DFT results

PET-MAD-S 1.6 (machine-learned potential) run on Ag₂KSbSe₃S (Cm) (remark: doubtful: it relaxed to a cell whose proportions differ from the given one's by over 8%) finished: conventional cell volume (Z = 2) = 449.9 Å³, volume per atom = 28.12 Å³
CHGNet 0.3.0 (machine-learned potential) run on L12 Ni₃Ge finished: cell volume V (4 atoms) = 45.44 Å³
DFT-r2SCAN run on Pt (Fm-3m) finished: cell volume V (4 atoms) = 61.16 Å³, volume per atom = 15.29 Å³
DFT-r2SCAN run on Ni₆SrGe₄ (P-6m2) finished: conventional cell volume (11 atoms) = 153.1 Å³
LDA+U run on CsCoO2 (P4/nmm) (remark: not the ground state; doubtful: it relaxed to a cell whose proportions differ from the given one's by over 8%) finished: unit-cell volume (8 atoms) = 128.5 Å³
DFT-PBEsol run on Ni₃Pt (Cmmm) finished: volume of the unit cell = 93.93 Å³, number of atoms in the cell = 8, volume per atom = 11.74 Å³
r²SCAN+U run on Mn₄Cu₃BiO₁₂ (Im-3) finished: unit-cell volume = 389.2 Å³, number of atoms in the cell = 40
r²SCAN+rVV10 run on SnIn₂ZnAs₄ (I-42m) finished: unit-cell volume (16 atoms) = 424.3 Å³, volume per atom = 26.52 Å³